* CsLiPtSe<sub>3</sub> (space group C2/m, monoclinic): vdW-DF-cx formation energy -0.76 eV atom⁻¹
* H<sub>3</sub>IrMg<sub>2</sub> (space group P4/mmm, tetragonal): r2SCAN formation energy -0.41 eV atom⁻¹
* H<sub>3</sub>ScTe<sub>3</sub>Y<sub>2</sub> (space group P6<sub>3</sub>/mmc, hexagonal): r2SCAN+rVV10 formation energy -1.22 eV atom⁻¹
* (Cl<sub>2</sub>O)(Cl<sub>2</sub>)<sub>2</sub>·H<sub>2</sub>O (space group P2<sub>1</sub>, monoclinic): r2SCAN+D4 formation energy -0.32 eV atom⁻¹
* LaFeSi (space group P4/nmm): r2SCAN+rVV10 formation energy -0.48 eV atom⁻¹
* CoMnSe<sub>2</sub> (space group I-42d, tetragonal): r2SCAN+rVV10 formation energy -0.58 eV atom⁻¹
* LaRuSi (space group P4/nmm, tetragonal): PET-MAD-S 1.6 (machine-learned potential) formation energy -0.83 eV atom⁻¹
* CsHgSb (space group P2<sub>1</sub>3, cubic): PBEsol formation energy -0.33 eV atom⁻¹
* Na2TiO3 (space group C2/m): r2SCAN+U formation energy -2.67 eV atom⁻¹; vs experiment: Na2TiO3 (A): formation enthalpy -1576.1 kJ/mol (298 K)
* AgPtRuTa (space group F-43m, cubic): r2SCAN formation energy -0.18 eV atom⁻¹
* Cu<sub>2</sub>Na<sub>2</sub>S<sub>4</sub>Zr (space group C2/m, monoclinic): r2SCAN formation energy -1.23 eV atom⁻¹
* ScO(OH) (space group P63mc): r2SCAN+rVV10 formation energy -2.82 eV atom⁻¹; vs experiment: ScO(OH) (orthorhombic): formation enthalpy -1093.3 kJ/mol (298 K)
* Ga<sub>3</sub>Sc (space group P6<sub>3</sub>/mmc, hexagonal): r2SCAN formation energy -0.46 eV atom⁻¹
* CoTeO3 (space group Pnma): r2SCAN+rVV10 formation energy -1.15 eV atom⁻¹
* Au<sub>2</sub>Na (space group Fd-3m, cubic): r2SCAN formation energy -0.39 eV atom⁻¹
* OsSb<sub>2</sub>Zr<sub>6</sub> (space group P-62m, hexagonal): r2SCAN formation energy -0.65 eV atom⁻¹
* Ba3NbSb2NTe (space group Pnma): r2SCAN formation energy -1.28 eV atom⁻¹
* Mo<sub>3</sub>Ti (space group Cmmm, orthorhombic): PET-OMAD-S (machine-learned potential) formation energy -0.06 eV atom⁻¹
* MnO (space group Pmmn): r2SCAN+U formation energy -1.97 eV atom⁻¹; vs experiment: MnO (Fm-3m): formation enthalpy -90.8 kcal/mol (298 K)
* CTiZr (space group R3m, rhombohedral): LDA formation energy -0.69 eV atom⁻¹
* Al<sub>3</sub>CuPt (space group P3m1, trigonal): PW91 formation energy -0.61 eV atom⁻¹
* 1T-TiSe2 (space group P-3m1): PBEsol formation energy -1.14 eV atom⁻¹
* BeCN<sub>2</sub> (space group Cmc2<sub>1</sub>, orthorhombic): HSE06 formation energy -0.54 eV atom⁻¹
* BaLaNiO<sub>6</sub>Ru (space group R3, rhombohedral): r2SCAN+U formation energy -2.36 eV atom⁻¹